DFT results

InSbS3 in Pnma, orthorhombic; r2SCAN+rVV10; field gradient Vzz (In): 3.35 ×10²¹ V/m²; field gradient's asymmetry (In): 0.70; quadrupole coupling size (In): 62.5 MHz; highest NQR line (In): 10.0 MHz; field gradient Vzz (Sb): -20.7 ×10²¹ V/m²; field gradient's asymmetry (Sb): 0.19
Y3InO in P4/nmm, tetragonal; r2SCAN; field gradient Vzz (In): 3.79 ×10²¹ V/m²; field gradient's asymmetry (In): 0.00; quadrupole coupling size (In): 70.7 MHz; highest NQR line (In): 11.8 MHz; field gradient Vzz (O): -3.13 ×10²¹ V/m²; field gradient's asymmetry (O): 0.00
BaSr4Fe5O15 in Cmmm, orthorhombic; r2SCAN+U; field gradient Vzz (Ba): -3.13 ×10²¹ V/m²; field gradient's asymmetry (Ba): 0.44; quadrupole coupling size (Ba): 17.9 MHz; highest NQR line (Ba): 9.23 MHz
calcium cyanate in R3c, rhombohedral; r2SCAN; field gradient Vzz (Ca): -3.43 ×10²¹ V/m²; field gradient's asymmetry (Ca): 0.19; quadrupole coupling size (Ca): 3.38 MHz; highest NQR line (Ca): 0.722 MHz
Mg3CdO4 in Cmmm, orthorhombic; r2SCAN; field gradient Vzz (Cd): 2.70 ×10²¹ V/m²; field gradient's asymmetry (Cd): 0.56
BaTe5 in Cmmm, orthorhombic; r2SCAN+rVV10; field gradient Vzz (Ba): 6.83 ×10²¹ V/m²; field gradient's asymmetry (Ba): 0.96; quadrupole coupling size (Ba): 39.0 MHz; highest NQR line (Ba): 22.3 MHz
CsY(SeO3)Cl2 in P2_1/c, monoclinic; r2SCAN+rVV10; field gradient Vzz (Se): -35.5 ×10²¹ V/m²; field gradient's asymmetry (Se): 0.15
TaCoIrPt in Pmmm, orthorhombic; r2SCAN; field gradient Vzz (Ta): -5.45 ×10²¹ V/m²; field gradient's asymmetry (Ta): 0.86; quadrupole coupling size (Ta): 418 MHz; highest NQR line (Ta): 82.4 MHz; field gradient Vzz (Co): -2.00 ×10²¹ V/m²; field gradient's asymmetry (Co): 0.80